Computed values

According to r²SCAN, orthorhombic CaLaGe₃ in Cmcm, no. 63 has a conventional cell volume of 488.2 Å³ and a number of atoms in the cell of 20.
According to r²SCAN+rVV10, Bi2NbO5 in Immm has a conventional cell volume of 223.2 Å³, a number of atoms in the cell of 16 and a volume per atom of 13.95 Å³.
According to PET-OMat-S (machine-learned potential), CrB-type HfAl in Cmcm, no. 63 has a conventional cell volume (8 atoms) of 152.3 Å³.
According to PET-MAD-S 1.6 (machine-learned potential), orthorhombic SnSi₂C₃ in Imm2, no. 44 has a conventional cell volume (Z = 2) of 144.9 Å³ and a volume per atom of 12.07 Å³.
According to GGA-PBE, tetragonal Nb₅CrRu₁₀C₄ in P4/m, no. 83 has a conventional cell volume (Z = 1) of 263.0 Å³.
At the rev-vdW-DF2 level, tetragonal LiCa₂SbTe₄ in I4/mmm, no. 139 shows a conventional cell volume (Z = 2) of 486.1 Å³.
At the PET-MAD-S 1.6 (machine-learned potential) level, tetragonal Sc₃TiPd₄ in I4/mmm, no. 139 shows a conventional cell volume (Z = 2) of 277.2 Å³.
According to r²SCAN, orthorhombic ordered Hf₂.₅Ti₀.₅In in C222, no. 21 has a conventional cell volume (16 atoms) of 339.2 Å³.